Calculated properties

[r2SCAN with HSE06 band edges] ordered Mg0.8Cd0.2S (I-4m2, #119), Cd-on-S antisite defect, site 4f at 0 0.5 0.05: (0/-) thermodynamic transition level above the valence band edge = 3.58 eV, (0/-) thermodynamic transition level below the conduction band edge = 0.16 eV